Calculated properties

LaIrCuGe2 (space group P4/nmm, tetragonal) | DFT (PBE) | K_0 114 GPa
zinc-blende ZnS, at 7.5 GPa | DFT (PBEsol) | K_0 112 GPa [measured: ZnS (zincblende, F-43m) at ambient pressure: bulk modulus = 76 GPa]
antifluorite dipotassium selenide | PET-OMAD-S (machine-learned potential) | K_0 16 GPa
NiCuAl3 (space group P3m1, trigonal) | r2SCAN meta-GGA | K_0 132 GPa
BeCr2O4 (beryllium chromite) (space group Fd-3m, cubic) | r2SCAN+U | K_0 212 GPa
Ga6P2AsSb3 (space group Pm, monoclinic) | PET-MAD-S 1.6 (machine-learned potential) | K_0 59 GPa
Zn8(ClO4)(NO3)15 (space group R3, rhombohedral) | r2SCAN+rVV10 | K_0 51 GPa
ZrHfN2 (space group P-6m2, hexagonal) | DFT (PBE) | K_0 253 GPa
SrMg4Se5 (space group Imm2) | r2SCAN meta-GGA | K_0 43 GPa
O3-NaTiO2 (space group R-3m, rhombohedral) | DFT (PBEsol) | K_0 135 GPa
B1 calcium sulphide, uniaxially strained by +1% along [001] | DFT (PBEsol) | K_0 60 GPa [measured: unstrained CaS (Fm-3m): bulk modulus = 64 GPa]
Ta3Al2 (space group P4/mbm, tetragonal) | r2SCAN meta-GGA | K_0 186 GPa